First-principles data

PBEsol+SOC gives Pt$_{5}$AgSi (space group P4/mmm, #123) a free-carrier plasma frequency of 4.7 eV, an rms electron speed at E$_{F}$ of 0.46 ×10⁶ m/s, an ω$_{log}$ of 11 meV, a ħω̄_2 of 15 meV, an Eliashberg function moment 2∫ω α²F(ω) dω of 60 meV² and a phonon energy at 50% of the integrated e-ph coupling strength λ of 11 meV.